Calculated properties

r2SCAN+rVV10 and r2SCAN run on Ag6TaVS8 (P-4m2) finished: strongest infrared line = 374 cm-1, strongest infrared line's intensity = 417 km/mol, total infrared intensity = 1149 km/mol, highest polar longitudinal frequency = 406 cm-1
r2SCAN run on sillenite-type Bi12SiO20 finished: strongest infrared line = 316 cm-1, strongest infrared line's intensity = 7453 km/mol, total infrared intensity = 34233 km/mol, highest polar longitudinal frequency = 848 cm-1
r2SCAN run on corundum (Al2O3) finished: strongest infrared line = 570 cm-1, strongest infrared line's intensity = 1673 km/mol, total infrared intensity = 4098 km/mol, highest polar longitudinal frequency = 906 cm-1
r2SCAN run on KBe2B3O7 (C2/c) finished: strongest infrared line = 1187 cm-1, strongest infrared line's intensity = 2016 km/mol, total infrared intensity = 10681 km/mol, highest polar longitudinal frequency = 1528 cm-1
r2SCAN run on InHf3F15 (R-3c) finished: strongest infrared line = 214 cm-1, strongest infrared line's intensity = 1583 km/mol, total infrared intensity = 6832 km/mol, highest polar longitudinal frequency = 615 cm-1
r2SCAN run on Bi2(SeO3)3 (P2_1/c) finished: strongest infrared line = 673 cm-1, strongest infrared line's intensity = 1269 km/mol, total infrared intensity = 10710 km/mol, highest polar longitudinal frequency = 822 cm-1
r2SCAN+rVV10 and r2SCAN run on C6H14AgClN2O4 (P2_1/m) finished: strongest infrared line = 1049 cm-1, strongest infrared line's intensity = 567 km/mol, total infrared intensity = 4606 km/mol, highest polar longitudinal frequency = 3480 cm-1
r2SCAN run on CaAg2ZrF8 (I-4) finished: strongest infrared line = 363 cm-1, strongest infrared line's intensity = 1444 km/mol, total infrared intensity = 3470 km/mol, highest polar longitudinal frequency = 511 cm-1
r2SCAN+rVV10 and r2SCAN run on SrCuPS4 (I-4) finished: strongest infrared line = 525 cm-1, strongest infrared line's intensity = 1001 km/mol, total infrared intensity = 1951 km/mol, highest polar longitudinal frequency = 553 cm-1
r2SCAN+U and HSE06 run on Mn(SeO3)2 (P21/c) finished: strongest infrared line = 627 cm-1, strongest infrared line's intensity = 1591 km/mol, total infrared intensity = 9281 km/mol, highest polar longitudinal frequency = 824 cm-1
r2SCAN run on CaAgInF6 (P42nm) finished: strongest infrared line = 445 cm-1, strongest infrared line's intensity = 379 km/mol, total infrared intensity = 2053 km/mol, highest polar longitudinal frequency = 522 cm-1
r2SCAN and HSE06 run on Li2Cu5Si4O14 (P-1) finished: strongest infrared line = 897 cm-1, strongest infrared line's intensity = 2221 km/mol, total infrared intensity = 16287 km/mol, highest polar longitudinal frequency = 1076 cm-1